First-principles data

Task: estimate the r2SCAN+rVV10 result for tin-119 Mössbauer spectra of K2PbSnS4 in Pmn2_1, No. 31.
Answer: tin isomer shift referenced to SnO2 or CaSnO3 1.30 mm/s, QS(Sn) -0.54 mm/s, zz component of the Sn electric-field-gradient tensor in its principal axis system 6.18 ×10²¹ V/m² and electric field gradient asymmetry η at the tin nucleus 0.55

Task: estimate the rVV10 result for C11H7AuIN in P-1, No. 2 (P = 2 GPa) (remark: doubtful: the cell isn't fully relaxed; without LO-TO splitting).
Answer: highest optical phonon frequency at Γ 3140 1/cm

Task: estimate the r2SCAN+rVV10 result for AgCdInS3 in Cm, No. 8.
Answer: hole effective mass along the b axis 0.32 m0, effective hole mass along the crystallographic c axis 1.9 m0 and hole effective mass perpendicular to the bc plane 36 m0

Q: What does PET-OMAD-S (machine-learned potential) give for Pt3Cu4 in R3m, No. 160 (+1.5% isotropic strain within the (10-10) plane)?
A: The volume per atom is 13.4 Å^3/atom.

Task: estimate the DFT-r2SCAN result for Zr3Rh2PdZn2Al in Amm2, No. 38.
Answer: compression modulus 149 GPa

Task: estimate the DFT-r2SCAN result for CaNi3PdB in P6/mmm.
Answer: bare intraband plasma frequency ħω_p 3.60 eV, minimum unscreened plasma energy over polarizations 3.41 eV, energy of the lowest-lying plasmon 8.61 eV, plasmonic FOM (−Re ε/Im ε) at 633 nm 0.17, opaque-surface solar absorptance α_sol 41 % and light transmittance τv of a 10 nm layer 27 %

Q: What does DFT-r2SCAN give for ZnIrAsO6 in P-31c (at 300 K)?
A: The median speed of the phonons responsible for heat conduction along the hardest heat-flow direction is 1.8 km s⁻¹ and the median τ of heat-carrying phonons along the direction of lowest κ is 11 ps.

Q: What does DFT-r2SCAN give for La3NiAl4 in Pmmn, No. 59?
A: The intraband plasma frequency is 2.52 eV, the rms Fermi velocity ⟨v_F²⟩^(1/2) is 2.99 ×10⁵ m/s, the electrical resistivity times electron MFP is 25.5 ×10⁻¹⁶ Ω m², the lowest plasma frequency ωp is 2.26 eV, the maximum plasma energy ħω_p is 2.91 eV and the ρ × λ (best axis) is 20.9 ×10⁻¹⁶ Ω m².

Task: estimate the DFT-HSE06 result for Mg6SnBi2 in Immm, No. 71.
Answer: calculated Eg (with SOC) 0.00 eV

Task: estimate the DFT-HSE06 result for WMoSe4 in P-6m2, No. 187.
Answer: high-frequency relative permittivity 12.0, refractive index n 3.46, birefringence Δn 1.348, electronic zero-frequency reflectivity R(0) 0.304 and electronic polarisability 23.3 Å³ per formula unit

Q: What does r2SCAN with HSE06 band edges give for the Ta2C/H-terminated diamond(001) metal-semiconductor junction (remark: this method failed its lab check)?
A: The electron barrier height is 4.87 eV and the hole barrier height is 0.43 eV.

Task: estimate the DFT-r2SCAN result for Sc3PuS4 in R-3m, No. 166.
Answer: ε2 at 0.5 eV excluding the intraband (Drude) term 60, ε2 at 0.75 eV excluding the intraband (Drude) term 46, ε2 at 1 eV excluding the intraband (Drude) term 23, ε2 at 1.25 eV excluding the intraband (Drude) term 13, ε2 at 1.5 eV excluding the intraband (Drude) term 11 and ε2 at 2 eV excluding the intraband (Drude) term 5.7